{"formula": "Ba2CdTe3", "sg": "Pnma", "case": "(001) surface", "xc": "band alignment in G0W0 (on r²SCAN's bands)", "remark": "from the mean of two faces 1.0 eV apart", "surface G0W0 ionization potential [eV]": 5.77, "depth of the G0W0 conduction band minimum below the vacuum level at the most stable surface [eV]": 3.08}